Crystal & Space group & Method & Result \\
\hline
TiNb$_2$Pd & P4mm & r2SCAN meta-GGA & distance to the convex hull 63 meV per atom; E$_{coh}$ per atom 5.63 eV atom⁻¹; DOS at the Fermi level 0.78 per eV per atom; γ$_{band}$ 7.40 mJ/(mol K²); mass density 8.37 g/cm³ \\
Ag$_2$Zn$_5$ & C2/m & r2SCAN meta-GGA & distance to the convex hull 34 meV per atom; E$_{coh}$ per atom 1.88 eV atom⁻¹; DOS at the Fermi level 0.20 per eV per atom; γ$_{band}$ 3.36 mJ/(mol K²); mass density 8.66 g/cm³ \\
MgGa$_4$Al & C2/m & r2SCAN meta-GGA & distance to the convex hull 109 meV per atom; E$_{coh}$ per atom 2.75 eV atom⁻¹; DOS at the Fermi level 0.34 per eV per atom; γ$_{band}$ 4.86 mJ/(mol K²); mass density 5.05 g/cm³ \\
NdRuSi & P4/nmm & r2SCAN meta-GGA & distance to the convex hull 0.0 meV per atom; DOS at the Fermi level 0.69 per eV per atom; γ$_{band}$ 4.89 mJ/(mol K²); mass density 7.34 g/cm³ \\
Ba6NiRh & R-3 & r2SCAN meta-GGA & distance to the convex hull 69 meV per atom; E$_{coh}$ per atom 2.86 eV atom⁻¹; DOS at the Fermi level 0.54 per eV per atom; γ$_{band}$ 10.16 mJ/(mol K²); mass density 4.31 g/cm³ \\
Y$_2$Sc$_3$Ge$_4$ & Pnma & r2SCAN meta-GGA & distance to the convex hull 0.0 meV per atom; E$_{coh}$ per atom 4.99 eV atom⁻¹; DOS at the Fermi level 0.47 per eV per atom; γ$_{band}$ 9.90 mJ/(mol K²); mass density 5.26 g/cm³ \\
AgAl & P4/nmm & r2SCAN meta-GGA & distance to the convex hull 17 meV per atom; E$_{coh}$ per atom 3.26 eV atom⁻¹; DOS at the Fermi level 0.24 per eV per atom; γ$_{band}$ 1.14 mJ/(mol K²); mass density 6.79 g/cm³ \\
Y$_2$Ir$_3$CuP$_4$ & P-4m2 & r2SCAN meta-GGA & distance to the convex hull 101 meV per atom; E$_{coh}$ per atom 5.70 eV atom⁻¹; DOS at the Fermi level 0.39 per eV per atom; γ$_{band}$ 9.2 mJ/(mol K²); mass density 9.73 g/cm³; formation energy per atom including spin-orbit coupling -0.993 eV atom⁻¹ \\
V$_5$As$_3$ & Pnma & r2SCAN meta-GGA & distance to the convex hull 25 meV per atom; E$_{coh}$ per atom 4.57 eV atom⁻¹; DOS at the Fermi level 0.35 per eV per atom; γ$_{band}$ 6.64 mJ/(mol K²); mass density 6.63 g/cm³ \\
VFe$_3$Ni$_{12}$ & P4/mmm & r2SCAN meta-GGA & distance to the convex hull 15 meV per atom; E$_{coh}$ per atom 4.80 eV atom⁻¹; DOS at the Fermi level 0.58 per eV per atom; γ$_{band}$ 21.8 mJ/(mol K²); mass density 8.82 g/cm³ \\
Sr$_2$Mg$_3$Rh$_2$ & C2/m & r2SCAN meta-GGA & distance to the convex hull 22 meV per atom; E$_{coh}$ per atom 3.12 eV atom⁻¹; DOS at the Fermi level 0.51 per eV per atom; γ$_{band}$ 8.47 mJ/(mol K²); mass density 4.48 g/cm³ \\
TaNiRhGa & I-4m2 & r2SCAN meta-GGA & distance to the convex hull 67 meV per atom; E$_{coh}$ per atom 5.72 eV atom⁻¹; DOS at the Fermi level 0.12 per eV per atom; γ$_{band}$ 1.12 mJ/(mol K²); mass density 12.23 g/cm³; formation energy per atom including spin-orbit coupling -0.493 eV atom⁻¹ \\